At the PBE level, Au2Cs2I3Cl3 in Fmm2, No. 42 shows a conventional cell volume of 1599 Å³, a number of atoms in the cell of 40 and a volume per atom of 39.98 Å³.
According to r²SCAN, HfMn4Pt15 in P4/mmm has a volume of the unit cell (20 atoms) of 303.6 Å³ and a volume per atom of 15.18 Å³.
At the PBEsol+D3(BJ) level, α-magnesium hydride in P42/mnm, No. 136 shows a cell volume V of 57.87 Å³ and a number of formula units Z of 2.
According to HSE06, BaZrO3 in P21/m has a unit cell volume (10 atoms) of 221.8 Å³.
According to EAM (force field), Co3Mo in Pmmn, No. 59 (remark: doubtful: it relaxed to a cell whose proportions differ from the given one's by over 8%) has a cell volume V of 96.99 Å³ and a number of formula units Z of 2.
According to HSE06, BaMgAl3 in F222 has a unit-cell volume (20 atoms) of 500.8 Å³.
At the PBEsol level, MgZn3Si4O12 in C2 shows a cell volume V of 561.0 Å³ and a number of atoms in the cell of 40.
At the r2SCAN+rVV10 level, ScGe2SbSe2S3 in Cm shows a unit cell volume of 426.3 Å³ and a number of atoms in the cell of 18.
At the PET-OMAD-S (machine-learned potential) level, YKO2 in R-3m, No. 166 shows a cell volume (hexagonal axes) of 188.3 Å³, a number of formula units Z of 3 and a volume per atom of 15.69 Å³.
At the GFN1-xTB (tight binding) level, Ge4Si in Imma, No. 74 shows a volume of the unit cell of 476.4 Å³, a number of atoms in the cell of 20 and a volume per atom of 23.82 Å³.
At the SevenNet-0 (machine-learned potential) level, alpha-silicon nitride shows a volume of the conventional unit cell of 298.8 Å³ and a number of atoms in the cell of 28.
At the HSE06 level, yttrium disilicate in Fd-3m, No. 227 shows a cell volume V of 882.6 Å³ and a number of atoms in the cell of 88.
At the r²SCAN level, Bi3AgPd12 in P4/mmm, No. 123 shows a conventional cell volume of 269.1 Å³ and a number of formula units Z of 1.
According to r2SCAN+rVV10, Al5CoTaTi in P4/mmm, No. 123 (remark: not the ground state) has a unit cell volume (Z = 1) of 122.3 Å³.
According to PET-OMat-S (machine-learned potential), CaRuCoSi2 in I-4m2 has a cell volume V of 161.6 Å³ and a number of atoms in the cell of 10.
According to r²SCAN, rock-salt barium telluride has a unit cell volume of 355.9 Å³ and a number of formula units Z of 4.
At the r²SCAN level, Al3Zn2La3 in Cmcm, No. 63 shows a unit cell volume of 786.6 Å³ and a number of formula units Z of 4.
At the PBEsol level, palladium diselenide in Pa-3, No. 205 shows a unit cell volume (12 atoms) of 232.7 Å³.
At the r2SCAN+U level, HfCdF6 in R-3, No. 148 shows a volume of the conventional unit cell (hexagonal axes, Z = 3) of 412.1 Å³.
At the HSEsol level, Mn6Bi3Se2S in C2/m (remark: not the ground state) shows a conventional cell volume of 520.8 Å³ and a number of formula units Z of 2.
According to r²SCAN, HoPdZn in P-62m has a unit cell volume (9 atoms) of 171.7 Å³.
According to HSE12s, CrPbS2 in R-3m has a volume of the unit cell (hexagonal axes) of 264.4 Å³ and a number of atoms in the cell of 12.
At the PBE+D3 level, MgZnO2 in Cmmm shows a volume of the conventional unit cell of 201.9 Å³ and a number of formula units Z of 4.
According to r²SCAN, CuAlB4 in P6/mmm has a unit cell volume of 50.52 Å³ and a number of formula units Z of 1.
At the rev-vdW-DF2 level, UO2 in Fm-3m shows a unit-cell volume (Z = 4) of 157.2 Å³.
According to PET-MAD-S 1.6 (machine-learned potential), Zn3MgS4 in P-43m, No. 215 has a unit cell volume of 162.5 Å³ and a number of atoms in the cell of 8.
According to MACE-MPA-0 (machine-learned potential), TaVC2 in Pmmn has a unit-cell volume of 81.46 Å³, a number of formula units Z of 2 and a volume per atom of 10.18 Å³.
According to r²SCAN, grumiplucite (HgBi2S4) in C2/m, No. 12 has a volume of the conventional unit cell of 734.7 Å³ and a number of atoms in the cell of 28.
According to r²SCAN, sodium hydrogen selenide in R3m, No. 160 has a cell volume V (hexagonal axes) of 173.4 Å³ and a number of formula units Z of 3.
At the PBEsol level, TiTa3O8 in P2/m shows a cell volume V (12 atoms) of 136.8 Å³.
According to SevenNet-0 (machine-learned potential), GaScO3 in P63/mmc, No. 194 has a unit cell volume of 113.4 Å³ and a number of atoms in the cell of 10.
At the r²SCAN level, Fe2Pt3Cu in P4/mmm shows a cell volume (Z = 1) of 82.56 Å³.